Calculated properties

crystal	space group	method	remark	magnetic moment [μB/formula unit]
Cs₄AuH₃	#229	r2SCAN+rVV10	-	0.00
BaSrBiInO₆	#216	B3LYP	-	0.00
La₂NiZrO₆	#123	PBEsol	another spin order may be lower	0.50
RuSbAs	#19	r2SCAN	-	0.00
BaZnCl4	Pbcn	r2SCAN+rVV10	-	0.00
NiP2	Pnnm	PBEsol	-	0.00
Ni5O4(AsO4)2	C2	r2SCAN+U	-	2.00
Ag₆AlF₁₂	#148	r2SCAN	-	3.00
Zn₂AlSn₇	#2	r2SCAN	-	0.00
La₂Sn₂O₇	#227	r2SCANh	-	0.00
Fe3NiN	Pm-3m	LDA	-	6.09
Mn₃PtNi₈	#12	PBE	another spin order may be lower	14.07
MnV₂O₄	#227	r2SCAN+U	-	1.00
Ti₅Co₄Pt	#123	optB88-vdW	other calculations of this phase find no net moment	2.84
AmPt₆B₂	#191	r2SCAN	-	0.00
AlCrSbO₆	#102	r2SCAN+U	-	0.00
Gd8Al7MoO24	P-1	r2SCAN	the magnetic order is undecided	53.00
Ba₂GaTiSe₅	#36	r2SCAN+rVV10	-	0.00
MnIrCo4	F-43m	vdW-DF-cx	another spin order may be lower	11.08
NiTeO3	R-3	r2SCAN+U	-	0.00
K₄ZnO₃	#12	r2SCAN	-	0.00
V₂TaNbO₈	#21	PBE	another spin order may be lower	3.83
VMnFeMg	#129	r2SCAN	doubtful; another spin order may be lower	4.23
TaMn₂Co₃	#65	r2SCAN	-	10.03